First-principles data

We ran PBE0 on the F<sub>i</sub>–Y<sub>Ca</sub> center in α-calcium fluoride (remark: the host may rearrange around Y_Ca–F_i(-1)) and found that its ε(−1/0) − E<sub>v</sub> is 9.51 eV.